Computed values

## CdSb-type zinc monoarsenide (ZnAs)
first-order quasi-harmonic phonons in HSE06 (with r2SCAN's k-mesh correction) results
average linear thermal expansion coefficient at 300 K (HSE06): 11.5 ppm/°C
mean αL (HSE06, 300–1000 K): 12.0 ppm/°C
HSE06 Grüneisen parameter γ at 300 K: 1.19
rate of pressure rise with temperature at constant volume (HSE06, 300 K): 2.37 MPa/K
Reuss bulk modulus BR at 300 K (HSE06): 66.5 GPa
isobaric molar heat capacity at 300 K using the HSE06 hybrid functional: 48.0 J/(mol K)

## AlNi2Mg (No. 225)
r2SCAN meta-GGA results
E_hull: 33 meV atom⁻¹
atomization energy per atom: 4.05 eV/atom
DOS at the Fermi level: 0.54 per eV per atom
band-structure Sommerfeld coefficient γ_band: 5.04 mJ/(mol K²)
mass density: 5.58 g/cm^3

## AlInPd2 (No. 225)
r2SCAN, harmonic, at constant volume results
CV(298 K) from r2SCAN harmonic phonons: 95.6 J/(mol K)

## GaPO4 (C2221)
PET-OMAD-S (machine-learned potential) results
lowest optical-branch frequency at the BZ center (negative for an imaginary mode): 55.04 cm-1
directionally averaged linear coefficient of thermal expansion (CTE) at 300 K: 25.78 ppm/°C
average Grüneisen parameter at 300 K: 0.651
molar heat capacity at constant pressure and 300 K: 99.84 J/(mol K)
standard entropy at 298.15 K: 110.70 J/(mol K)
observed: GaPO4 (P3121): standard entropy = 105 J/(mol K) (298 K); GaPO4 (alpha-quartz type, P3121): heat capacity = 92.4 J/(mol K) (single crystal, 298 K); GaPO4 (high cristobalite, cubic, F-43m): linear thermal expansion coefficient = 7.17 10⁻⁶/K (above transition at 605 C, high-temperature XRD)